B20 PtAl (space group P2_13) / r2SCAN / crystal density 12.70 g cm⁻³ / E_compound − E_competing phases -82 meV/atom / cohesive energy 5.75 eV atom⁻¹ / DOS(EF) 0.14 per eV per atom [expt.: density = 12.8 g/cm³ (X-ray)]
trigonal Zr3Os2Pt (space group P-3m1) / r2SCAN / average 700–1350 nm optical absorption per particle volume for a small spherical nanoparticle in water 5.5 μm² per μm³ / average 400–700 nm optical absorption per particle volume for a small spherical nanoparticle in water 12.2 μm² per μm³
monoclinic Ag3TeI (space group Pc) / r²SCAN+rVV10 / computed energy gap 1.1 eV
monoclinic (H3O)Co2F7·2H2O (space group Cm) / r²SCAN+rVV10 / cohesive energy 3.77 eV atom⁻¹